- tetragonal ZrYAs (space group P4/nmm): r2SCAN meta-GGA R at λ = 450 nm 40 %, R at λ = 550 nm 39 %, R at λ = 633 nm 40 %, R at λ = 650 nm 42 %
- Ca2ScRh4As3 (space group P-4m2): r2SCAN meta-GGA R at λ = 450 nm 45 %, R at λ = 550 nm 44 %, R at λ = 633 nm 48 %, R at λ = 650 nm 47 %
- trigonal Sc2LaP3 (space group P-3m1): r2SCAN meta-GGA R at λ = 450 nm 38 %, R at λ = 550 nm 39 %, R at λ = 633 nm 38 %, R at λ = 650 nm 38 %
- hexagonal Zn2Ni3Sr (space group P6/mmm): r2SCAN meta-GGA R at λ = 450 nm 42 %, R at λ = 550 nm 56 %, R at λ = 633 nm 63 %, R at λ = 650 nm 64 %
- monoclinic Cu3Mg2Ca2 (space group C2/m): r2SCAN meta-GGA R at λ = 450 nm 58 %, R at λ = 550 nm 73 %, R at λ = 633 nm 77 %, R at λ = 650 nm 77 %
- orthorhombic Ga2NiMg (space group Cmcm): r2SCAN meta-GGA R at λ = 450 nm 52 %, R at λ = 550 nm 53 %, R at λ = 633 nm 53 %, R at λ = 650 nm 55 %
- trigonal AlMn2O6 (space group P-31m): r²SCAN+U R at λ = 450 nm 24 %, R at λ = 550 nm 22 %, R at λ = 633 nm 18 %, R at λ = 650 nm 19 %
- tetragonal Bi8Pd3La4 (space group P-4m2): r²SCAN+rVV10 R at λ = 450 nm 41 %, R at λ = 550 nm 44 %, R at λ = 633 nm 46 %, R at λ = 650 nm 47 %
- VFeIrGa (space group F-43m): r2SCAN meta-GGA R at λ = 450 nm 55 %, R at λ = 550 nm 51 %, R at λ = 633 nm 57 %, R at λ = 650 nm 57 %
- orthorhombic Al2ZnPdIr2Zr3 (space group Amm2): r2SCAN meta-GGA R at λ = 450 nm 53 %, R at λ = 550 nm 57 %, R at λ = 633 nm 56 %, R at λ = 650 nm 56 %
- monoclinic Pt2Rh2Ti3 (space group C2/m): r2SCAN meta-GGA R at λ = 450 nm 56 %, R at λ = 550 nm 55 %, R at λ = 633 nm 54 %, R at λ = 650 nm 54 %
- orthorhombic Pt5SrAs2 (space group Immm): r2SCAN meta-GGA R at λ = 450 nm 45 %, R at λ = 550 nm 49 %, R at λ = 633 nm 49 %, R at λ = 650 nm 50 %
- tetragonal Bi4Pd3CaBa2 (space group P-4m2): r²SCAN+rVV10 R at λ = 450 nm 39 %, R at λ = 550 nm 33 %, R at λ = 633 nm 35 %, R at λ = 650 nm 35 %
- trigonal MgBi2Ra3O9 (space group P-3m1): r2SCAN meta-GGA R at λ = 450 nm 14 %, R at λ = 550 nm 14 %, R at λ = 633 nm 15 %, R at λ = 650 nm 15 %
- trigonal NbTa4Zr (space group P-3m1): r2SCAN meta-GGA R at λ = 450 nm 42 %, R at λ = 550 nm 36 %, R at λ = 633 nm 64 %, R at λ = 650 nm 69 %
- orthorhombic GaPtPd (space group Pnma): r2SCAN meta-GGA R at λ = 450 nm 51 %, R at λ = 550 nm 60 %, R at λ = 633 nm 63 %, R at λ = 650 nm 64 %
- tetragonal BiGa3Pt4Sr2 (space group P-4m2): r2SCAN meta-GGA R at λ = 450 nm 49 %, R at λ = 550 nm 63 %, R at λ = 633 nm 67 %, R at λ = 650 nm 66 %
- hcp Dy (space group P63/mmc): r2SCAN meta-GGA R at λ = 450 nm 56 %, R at λ = 550 nm 55 %, R at λ = 633 nm 54 %, R at λ = 650 nm 54 %
- cubic AgPt4Eu (space group F-43m): r2SCAN meta-GGA R at λ = 450 nm 52 %, R at λ = 550 nm 55 %, R at λ = 633 nm 64 %, R at λ = 650 nm 65 %
- Pd4Sn3 (space group I4/mmm): r2SCAN meta-GGA R at λ = 450 nm 49 %, R at λ = 550 nm 65 %, R at λ = 633 nm 70 %, R at λ = 650 nm 70 %
- La3Cu4P4 (space group Immm): r2SCAN meta-GGA R at λ = 450 nm 41 %, R at λ = 550 nm 45 %, R at λ = 633 nm 45 %, R at λ = 650 nm 45 %
- orthorhombic RhSc3C4 (space group Immm): r2SCAN meta-GGA R at λ = 450 nm 41 %, R at λ = 550 nm 44 %, R at λ = 633 nm 42 %, R at λ = 650 nm 42 %
- Ca2ScIr4Ge3 (space group P-4m2): r2SCAN meta-GGA R at λ = 450 nm 47 %, R at λ = 550 nm 47 %, R at λ = 633 nm 47 %, R at λ = 650 nm 46 %
- orthorhombic Os2LaB2 (space group Fddd): r2SCAN meta-GGA R at λ = 450 nm 43 %, R at λ = 550 nm 52 %, R at λ = 633 nm 51 %, R at λ = 650 nm 50 %